DFT results

NiCu₁₅ (space group P6̄m2, No. 187) | r2SCAN | Drude plasma energy ħΩ_p: 6.35 eV | root-mean-square Fermi velocity: 7.17 ×10⁵ m/s | bulk resistivity × electron mean free path: 9.73 ×10⁻¹⁶ Ω m² | ħω_p,min: 5.69 eV | maximum Drude plasma frequency: 7.49 eV | ρλ product along the best axis: 7.43 ×10⁻¹⁶ Ω m²
LiNdSn (space group P6₃mc, No. 186) | r2SCAN | Drude plasma energy ħΩ_p: 1.59 eV | root-mean-square Fermi velocity: 3.60 ×10⁵ m/s | bulk resistivity × electron mean free path: 75.8 ×10⁻¹⁶ Ω m² | ħω_p,min: 1.41 eV | maximum Drude plasma frequency: 1.68 eV | ρλ product along the best axis: 71.0 ×10⁻¹⁶ Ω m²
Ca₂MgNi₂ (space group Immm, No. 71) | r2SCAN | Drude plasma energy ħΩ_p: 4.37 eV | root-mean-square Fermi velocity: 5.63 ×10⁵ m/s | bulk resistivity × electron mean free path: 15.2 ×10⁻¹⁶ Ω m² | ħω_p,min: 3.76 eV | maximum Drude plasma frequency: 4.72 eV | ρλ product along the best axis: 12.9 ×10⁻¹⁶ Ω m²
Y₂CuAu₃Al₄ (space group P4̄m2, No. 115) | r2SCAN | Drude plasma energy ħΩ_p: 5.36 eV | root-mean-square Fermi velocity: 6.97 ×10⁵ m/s | bulk resistivity × electron mean free path: 12.4 ×10⁻¹⁶ Ω m² | ħω_p,min: 4.37 eV | maximum Drude plasma frequency: 5.80 eV | ρλ product along the best axis: 10.6 ×10⁻¹⁶ Ω m²
Ca₃Cu₄Ga₂ (space group C2/m, No. 12) | r2SCAN | Drude plasma energy ħΩ_p: 3.80 eV | root-mean-square Fermi velocity: 4.55 ×10⁵ m/s | bulk resistivity × electron mean free path: 17.8 ×10⁻¹⁶ Ω m² | ħω_p,min: 3.01 eV | maximum Drude plasma frequency: 4.46 eV | ρλ product along the best axis: 12.8 ×10⁻¹⁶ Ω m²
LiMo6S8 (space group R-3) | r2SCAN | Drude plasma energy ħΩ_p: 1.81 eV | root-mean-square Fermi velocity: 2.14 ×10⁵ m/s | bulk resistivity × electron mean free path: 33.7 ×10⁻¹⁶ Ω m² | ħω_p,min: 1.69 eV | maximum Drude plasma frequency: 2.01 eV | ρλ product along the best axis: 28.0 ×10⁻¹⁶ Ω m²
Mg₂TaRh₅B₂ (space group P4/mbm, No. 127) | r2SCAN | Drude plasma energy ħΩ_p: 2.86 eV | root-mean-square Fermi velocity: 4.19 ×10⁵ m/s | bulk resistivity × electron mean free path: 28.2 ×10⁻¹⁶ Ω m² | ħω_p,min: 2.74 eV | maximum Drude plasma frequency: 3.08 eV | ρλ product along the best axis: 20.8 ×10⁻¹⁶ Ω m²
ScRuSn (space group I4/mmm, No. 139) | r2SCAN | Drude plasma energy ħΩ_p: 3.20 eV | root-mean-square Fermi velocity: 5.53 ×10⁵ m/s | bulk resistivity × electron mean free path: 29.4 ×10⁻¹⁶ Ω m² | ħω_p,min: 1.58 eV | maximum Drude plasma frequency: 3.75 eV | ρλ product along the best axis: 21.6 ×10⁻¹⁶ Ω m²
AgIn₃Sn (space group Fmmm, No. 69) | r2SCAN | Drude plasma energy ħΩ_p: 6.41 eV | root-mean-square Fermi velocity: 10.1 ×10⁵ m/s | bulk resistivity × electron mean free path: 12.8 ×10⁻¹⁶ Ω m² | ħω_p,min: 5.13 eV | maximum Drude plasma frequency: 7.80 eV | ρλ product along the best axis: 9.10 ×10⁻¹⁶ Ω m²
CsSnI₄ (space group Cmcm, No. 63) | r2SCAN+rVV10 | Drude plasma energy ħΩ_p: 1.61 eV | root-mean-square Fermi velocity: 4.20 ×10⁵ m/s | bulk resistivity × electron mean free path: 89.2 ×10⁻¹⁶ Ω m² | ħω_p,min: 0.40 eV | maximum Drude plasma frequency: 2.24 eV | ρλ product along the best axis: 44.7 ×10⁻¹⁶ Ω m²
SrMg₂Ir₂ (space group I4/mmm, No. 139) | r2SCAN | Drude plasma energy ħΩ_p: 1.32 eV | root-mean-square Fermi velocity: 3.10 ×10⁵ m/s | bulk resistivity × electron mean free path: 102 ×10⁻¹⁶ Ω m² | ħω_p,min: 0.91 eV | maximum Drude plasma frequency: 1.89 eV | ρλ product along the best axis: 52.4 ×10⁻¹⁶ Ω m²
Co₂NiCu (space group P4mm, No. 99) | r2SCAN | Drude plasma energy ħΩ_p: 6.71 eV | root-mean-square Fermi velocity: 5.93 ×10⁵ m/s | bulk resistivity × electron mean free path: 7.87 ×10⁻¹⁶ Ω m² | ħω_p,min: 6.57 eV | maximum Drude plasma frequency: 6.78 eV | ρλ product along the best axis: 7.22 ×10⁻¹⁶ Ω m²
K₄Si₂₃ (space group Pm3̄n, No. 223) | r2SCAN | Drude plasma energy ħΩ_p: 2.01 eV | root-mean-square Fermi velocity: 2.93 ×10⁵ m/s | bulk resistivity × electron mean free path: 38.6 ×10⁻¹⁶ Ω m²